Simulation summary

| Formula | Space group | Theory | States at the Fermi level [per eV per atom] |
|---|---|---|---|
| Sr₃Ni₂O₆ | I4/mmm, No. 139 | r2SCAN+U | 0.28 |
| Ba₃Pt₂Ga₄ | C2/m, No. 12 | DFT-r2SCAN | 0.57 |
| LaZrGe₃ | P6₃/mmc, No. 194 | DFT-r2SCAN | 0.25 |
| PdCuGa2 | P4/mmm | DFT-r2SCAN | 0.27 |
| MnNiP2 | Pmn21 | DFT-r2SCAN | 0.47 |
| Nb3V8Sn | P3m1 | DFT-r2SCAN | 0.86 |
| Hf₂TiN | Immm, No. 71 | DFT-r2SCAN | 0.45 |
| La₂RhIr₄Ge₃ | P4̄m2, No. 115 | DFT-r2SCAN | 0.45 |
| MnRhIr₄ | C2/m, No. 12 | DFT-r2SCAN | 0.87 |
| ScAl3 | P63/mmc | DFT-r2SCAN | 0.24 |
| Ca₂Ir₂Ge | C2/c, No. 15 | DFT-r2SCAN | 0.18 |
| CrMnIr₄Ga₂ | P4/mmm, No. 123 | DFT-r2SCAN | 0.40 |
| TiAgAu₂ | P4/mmm, No. 123 | DFT-r2SCAN | 0.53 |
| Ti7WN8 | Fm-3m | DFT-r2SCAN | 0.41 |
| MgHfRhZn | F-43m | DFT-r2SCAN | 0.54 |
| Cr₂Ir₃B₅ | Imm2, No. 44 | DFT-r2SCAN | 0.31 |
| LaIn₆Sn | Cmmm, No. 65 | DFT-r2SCAN | 0.51 |
| Y₂Pd₂Sn | Immm, No. 71 | DFT-r2SCAN | 0.35 |
| YRh₄In₃ | R3̄m, No. 166 | DFT-r2SCAN | 0.43 |
| Sc₂MgAg₂Au₂In | P4̄m2, No. 115 | DFT-r2SCAN | 0.46 |
| Nb₂Co₅GaB₂ | P4/mbm, No. 127 | DFT-r2SCAN | 0.56 |
| Rh₂IrIn₃ | Cmmm, No. 65 | DFT-r2SCAN | 0.55 |
| BaAgGaSn₂ | I4̄m2, No. 119 | DFT-r2SCAN | 0.25 |
| ScTi₂Pd₈ | C2/m, No. 12 | DFT-r2SCAN | 0.56 |
| ThPt₃Si | I4mm, No. 107 | DFT-r2SCAN | 0.36 |
| Mg2PdPt3Si4 | P-4m2 | DFT-r2SCAN | 0.43 |
| YSc4As5 | Immm | DFT-r2SCAN | 0.10 |
| TiVIn₂ | P4/mmm, No. 123 | DFT-r2SCAN | 0.61 |
| Cu₄AuZn₅ | P4/mmm, No. 123 | DFT-r2SCAN | 0.24 |
| LaRuAsN | P4/nmm, No. 129 | DFT-r2SCAN | 0.31 |
| La₃Co₂Zn₃ | Cmcm, No. 63 | DFT-r2SCAN | 0.71 |
| Ca₂Ni₃Rh | R3̄m, No. 166 | DFT-r2SCAN | 0.53 |